GeSc2Se5 [P1] was studied in r²SCAN+rVV10, where its unit cell volume (Z = 10) equals 1983 Å³ and its volume per atom equals 24.79 Å³.
tellurium dioxide [P2_1/c] was studied in r2SCAN, where its volume of the unit cell equals 382.3 Å³ and its number of formula units Z equals 8.
CsRb2TlBi2 [Ibam] was studied in r²SCAN+rVV10, where its cell volume V (Z = 4) equals 1145 Å³ and its volume per atom equals 47.69 Å³.
Nb2PtZr3 [Cmmm] was studied in r2SCAN, where its volume of the unit cell (12 atoms) equals 234.5 Å³.
Within r²SCAN+rVV10, Ge5SiV2W [P1] is found to have a cell volume of 128.1 Å³ and a number of formula units Z of 1.
GaN2Sc [P4/mmm] was studied in PET-MAD-S 1.6 (machine-learned potential), where its volume of the conventional unit cell equals 42.04 Å³, its number of formula units Z equals 1 and its volume per atom equals 10.51 Å³.
Within r2SCAN, Au2LiPdSn4 [P6_3mc] is found to have a conventional cell volume of 351.8 Å³, a number of atoms in the cell of 16 and a volume per atom of 21.99 Å³.
spinel In2MnO4 was studied in r²SCAN+U, where its unit-cell volume (56 atoms) equals 740.9 Å³.
Within r2SCAN, Cr5S6Zn [P-31m] is found to have a volume of the unit cell of 193.8 Å³ and a number of formula units Z of 1.
Ti [P6/mmm] was studied in optB88-vdW, where its cell volume V equals 50.37 Å³, its number of atoms in the cell equals 3 and its volume per atom equals 16.79 Å³.
rutile MgF2 [P42/mnm] was studied in AM05, where its unit cell volume (Z = 2) equals 68.37 Å³.
Within LDA, PdRuSi6Ti [P3m1] is found to have a volume of the conventional unit cell of 136.9 Å³ and a number of formula units Z of 1.
SrBa4Se4S [Immm] was studied in PBEsol, where its volume of the conventional unit cell (20 atoms) equals 674.1 Å³ and its volume per atom equals 33.71 Å³.
green phase BaCuO5Tm2 was studied in r²SCAN0, where its unit-cell volume (Z = 4) equals 466.6 Å³ and its volume per atom equals 12.96 Å³.
Within BEEF-vdW, SrRuCoAs2 [I-4m2] is found to have a unit cell volume (10 atoms) of 195.9 Å³.
Ag2CuFrTe2 [C2/m] was studied in HSE06 (remark: doubtful: it relaxed to a cell whose proportions differ from the given one's by over 8%), where its volume of the conventional unit cell equals 488.4 Å³ and its number of atoms in the cell equals 12.
Within optB86b-vdW, Na2PbSn [P6_3/mmc] is found to have a cell volume V (Z = 2) of 244.6 Å³.
AuClTe2 [Cm] was studied in r2SCAN, where its volume of the conventional unit cell equals 232.2 Å³ and its number of atoms in the cell equals 8.
Within r2SCAN, ordered In0.5Ga0.5P [R3m] is found to have a volume of the conventional unit cell (hexagonal axes, 24 atoms) of 551.4 Å³ and a volume per atom of 22.98 Å³.
Within r²SCAN+U, infinite-layer barium cuprate is found to have a unit cell volume (Z = 1) of 60.56 Å³ and a volume per atom of 15.14 Å³.
Within r2SCAN, C9Zr10 [C2/c] is found to have a unit cell volume of 1050 Å³ and a number of atoms in the cell of 76.
Within r2SCAN, GeLa3NaSe3 [I4_132] is found to have a unit cell volume (Z = 8) of 1883 Å³ and a volume per atom of 29.42 Å³.
Within PET-OMAD-S (machine-learned potential), BaSr2Zn [P4mm] is found to have a unit cell volume (Z = 1) of 165.3 Å³.
wurtzite InN [P63mc] was studied in GFN1-xTB (tight binding), where its unit cell volume (Z = 2) equals 69.66 Å³ and its volume per atom equals 17.41 Å³.
Within PBE, geikielite (magnesium metatitanate) [R-3] is found to have a cell volume (hexagonal axes) of 316.4 Å³, a number of formula units Z of 6 and a volume per atom of 10.55 Å³.
HfMoS4 [Pm] was studied in PBE+D3(BJ), where its cell volume (6 atoms) equals 112.7 Å³.
MnCoNiGe [F-43m] was studied in PET-OMat-S (machine-learned potential), where its unit-cell volume (16 atoms) equals 192.0 Å³ and its volume per atom equals 12.00 Å³.
Within r²SCAN+rVV10, AcSbS3 [C2/c] is found to have a volume of the unit cell of 1067 Å³ and a number of formula units Z of 8.
Within r²SCAN+rVV10, potassium hexachloroniobate(V) [F-43m] is found to have a volume of the unit cell (32 atoms) of 930.9 Å³ and a volume per atom of 29.09 Å³.
ordered Ba0.5Ca0.5TiO3 [Fm-3m] was studied in PBEsol, where its unit-cell volume equals 478.2 Å³, its number of atoms in the cell equals 40 and its volume per atom equals 11.96 Å³.
Cu3H3Pd4 [I4mm] was studied in r²SCAN+rVV10, where its volume of the unit cell equals 202.0 Å³ and its number of formula units Z equals 2.
Within PET-OMat-S (machine-learned potential), titanium monotelluride [Pnma] is found to have a volume of the conventional unit cell (Z = 4) of 172.5 Å³.